DFT results

PET-MAD-S 1.6 (machine-learned potential) gives monoclinic TaNbO5 [No. 6] a cell volume V (Z = 1) of 96.57 Å³ and a volume per atom of 13.80 Å³.
rSCAN predicts that hexagonal RuCu [No. 187] has a cell volume V of 25.67 Å³ and a number of formula units Z of 1.